Crystal & Symmetry & Functional & Result \\
\hline
ZrSiGe & #6 & DFT-HSE06 & conventional cell volume 103.7 Å³; number of atoms in the cell 6 \\
post-perovskite SnCaO$_{3}$ & - & DFT-PBEsol & cell volume (20 atoms) 242.8 Å³ \\
VCu$_{2}$LiSe$_{4}$ & #111 & DFT (LDA) & volume of the unit cell 173.7 Å³; number of formula units Z 1 \\
Cr3Si-type RhNb$_{3}$ & - & DFT (LDA) & unit cell volume 130.7 Å³; number of formula units Z 2 \\
SnCdZn$_{3}$SiO$_{8}$ & #160 & DFT-PBEsol & unit cell volume (hexagonal axes) 469.6 Å³; number of atoms in the cell 42 \\
Sn$_{3}$CuAg$_{2}$ & #194 & DFT-r2SCAN & volume of the unit cell 259.2 Å³; number of atoms in the cell 12; volume per atom 21.60 Å³ \\
α-quartz GeO$_{2}$ & - & DFT-PBEsol & unit cell volume (9 atoms) 122.7 Å³ \\
C$_{15}$H$_{12}$N$_{2}$OS & #2 & r2SCAN+rVV10 & unit cell volume (62 atoms) 595.2 Å³ \\
CdCl$_{2}$ & #58 & DFT (LDA) & volume of the conventional unit cell (6 atoms) 137.9 Å³ \\
Ru$_{2}$ScY & #225 & DFT-r2SCAN & volume of the unit cell (16 atoms) 285.4 Å³ \\
B2 RuHf & - & DFT-PBE & cell volume 34.26 Å³; number of formula units Z 1; volume per atom 17.13 Å³ \\
Cu2ZrGeO6 & P2/c & DFT-r2SCAN & cell volume V 871.2 Å³; number of atoms in the cell 80 \\
Ti3In3Al2 & P-62m & DFT (LDA) & unit cell volume 140.7 Å³; number of atoms in the cell 8; volume per atom 17.58 Å³ \\
Nb$_{2}$CuTl$_{3}$Se$_{12}$ & #14 & MS2 & unit-cell volume (Z = 4) 1943 Å³ \\
PbNi2F6 & P-31m & r2SCAN+U & cell volume 127.4 Å³; number of atoms in the cell 9 \\
CaGe$_{4}$O$_{4}$ & #141 & DFT-r2SCAN & cell volume (36 atoms) 820.6 Å³ \\
NH4NiPO4·H2O & Pmn21 & r2SCAN+U+rVV10 & unit-cell volume 227.4 Å³; number of atoms in the cell 28 \\
Au$_{3}$In$_{2}$Sb$_{5}$ & #160 & PET-OMat-S (machine-learned potential) & unit cell volume (hexagonal axes, Z = 3) 968.0 Å³ \\
Ti3GaH & Pm-3m & DFT-r2SCAN & unit-cell volume (Z = 1) 65.55 Å³ \\
ordered Hf$_{2.5}$Ti$_{1.5}$Ru & #1 & DFT-PBEsol & unit cell volume (10 atoms) 179.8 Å³ \\
cubic perovskite BaGeO3 & Pm-3m & DFT-PBEsol & volume of the unit cell (Z = 1) 60.48 Å³ \\
GaTi$_{6}$O & #148 & vdW-DF3-opt1 & conventional cell volume (hexagonal axes, 24 atoms) 352.6 Å³ \\
ZnBiO$_{2}$Br & #99 & r2SCAN+rVV10 & cell volume V (Z = 1) 93.80 Å³ \\
CdHgZn2S4 & R3m & PBEsol+U & unit cell volume (hexagonal axes) 517.7 Å³; number of atoms in the cell 24 \\
CsCl-type InSe & - & MS0 & conventional cell volume 46.19 Å³; number of atoms in the cell 2; volume per atom 23.09 Å³ \\
InGa$_{2}$Y$_{3}$N$_{6}$ & #12 & TM & conventional cell volume (Z = 2) 308.1 Å³ \\
Al$_{4}$RuZr$_{5}$ & #123 & r2SCAN+D3(BJ) & unit cell volume 186.9 Å³; number of atoms in the cell 10 \\
Zr3TiAu4Al4 & C2/m & DFT-r2SCAN & unit cell volume (24 atoms) 429.2 Å³; volume per atom 17.88 Å³ \\
baddeleyite-type TiO2 & P21/c & DFT-HSE06 & volume of the conventional unit cell 115.1 Å³; number of formula units Z 4 \\
LiPZr$_{2}$O$_{6}$ & #123 & AM05 & volume of the unit cell (Z = 1) 133.4 Å³ \\
ScTl$_{3}$F$_{6}$ & #14 & PBE0 & volume of the unit cell (Z = 2) 398.6 Å³ \\
Cs$_{4}$BSe$_{2}$I$_{3}$ & #12 & DFT-r2SCAN & unit cell volume (20 atoms) 1055 Å³ \\